Simulation summary

Crystal; System; Method; Remark; Result
tetragonal SnO; diffusion of interstitial In, q = +1; r2SCAN meta-GGA; -; "ΔEm for migration in the (0 0 1) plane 0.51 eV; upper bound to the energy barrier for migration in three dimensions 1.37 eV"
zinc-blende GaSb; diffusion of interstitial Ag, q = +1; r2SCAN meta-GGA; -; Em (3D) 0.24 eV
fluorite-type CaF2; diffusion of interstitial Ag, q = 0, unpaired electrons: 1; HSE06 hybrid DFT; -; Em (3D) 0.98 eV
bixbyite Y2O3; diffusion of interstitial Ru, q = +1, unpaired electrons: 1; HSE06 hybrid DFT; "If the spin changes on the way, to 3 unpaired electrons, the barrier in r2SCAN could be as low as 2.10 eV; If the spin changes on the way, to 3 unpaired electrons, the barrier in HSE06 could be as low as 2.14 eV"; Em (3D) 2.38 eV
zinc-blende ZnTe; diffusion of interstitial Ni, q = 0; HSE06 hybrid DFT; -; Em (3D) 0.40 eV
monoclinic ZrO2; V_O-mediated F_O diffusion, q = +3; r2SCAN meta-GGA; The guest and the vacancy have formal charges of one sign, so they may repel, and be kept together only by the definition; "ΔEm for migration in the (1 0 0) plane 1.24 eV; energy of the highest saddle point for an impurity jump 0.78 eV; upper bound to the energy barrier for migration in three dimensions 1.84 eV"
hexagonal La2O3; diffusion of interstitial Pd, q = +2; r2SCAN meta-GGA; -; "ΔEm for migration in the (0 0 1) plane 1.60 eV; upper bound to the energy barrier for migration in three dimensions 2.63 eV"
diamond-cubic Ge; diffusion of interstitial C, q = 0, unpaired electrons: 2; r2SCAN meta-GGA; -; Em (3D) 0.54 eV
bixbyite Sc2O3; diffusion of interstitial Na, q = +1; CCSD(T) embedded in RPA+; this method missed its lab check; Em (3D) 1.61 eV
pyrochlore Y2Mn2O7; Y vacancy (V_Y) diffusion, ion charge: 3, path: the easiest; HSE06 on a learned potential's paths; -; Em 2.81 eV
monoclinic HfO2; diffusion of interstitial In, q = +3; r2SCAN meta-GGA; -; "ΔEm for migration in the (-1 0 2) plane 2.39 eV; upper bound to the energy barrier for migration in three dimensions 2.48 eV"
rock-salt RbBr; Br vacancy (V_Br) diffusion, q = +1; r2SCAN meta-GGA; -; migration barrier for a nearest-neighbor hop of 4.90 Å 0.63 eV